Calculated properties

1. PdCu$_{4}$O$_{8}$ [F-43m]: r2SCAN (remark: another spin order may be lower) magnetic moment per formula unit 4.01 μB
2. Ni$_{9}$O$_{8}$F$_{2}$ [C2/m]: r2SCAN+U magnetic moment per formula unit 2.00 μB
3. Fe$_{3}$Mg$_{4}$CaP$_{16}$O$_{48}$ [P-1]: r2SCAN+U (remark: the magnetic order is undecided) magnetic moment per formula unit 4.00 μB
4. PtFe$_{5}$Ti$_{6}$ [Cmmm]: r2SCAN magnetic moment per formula unit 2.63 μB
5. C$_{6}$H$_{18}$Mn$_{2}$O$_{16}$ [P-1]: r2SCAN+U+rVV10 magnetic moment per formula unit 5.00 μB
6. PtHfGe [Pnma]: r2SCAN magnetic moment per formula unit 0.00 μB
7. ZnAl2GeN4 [I-42m]: r2SCAN+rVV10 magnetic moment per formula unit 0.00 μB
8. ReHfSe$_{3}$Te [P3m1]: vdW-DF (remark: another spin order may be lower) magnetic moment per formula unit 0.98 μB
9. CePd7Au4 [P-1]: r2SCAN magnetic moment per formula unit 0.00 μB
10. Mn$_{2}$NiTe$_{4}$ [Fd-3m]: PBE (remark: doubtful) magnetic moment per formula unit 6.08 μB
11. spinel trinickel tetrasulfide: LDA magnetic moment per formula unit 0.00 μB
12. Bi2RuNiO6 [P4/mmm]: mTASK (remark: another spin order may be lower) magnetic moment per formula unit 3.84 μB
13. SbVSe$_{4}$ [P-6m2]: LDA (remark: another spin order may be lower) magnetic moment per formula unit 0.89 μB
14. Cr$_{2}$ScTe$_{4}$ [C2/m]: TASK magnetic moment per formula unit 7.0 μB
15. BaAg$_{2}$SiS$_{4}$ [I-42m]: HSE06 magnetic moment per formula unit 0.00 μB
16. AgK$_{2}$Cl$_{3}$F$_{2}$ [P4/mmm]: r2SCAN magnetic moment per formula unit 0.00 μB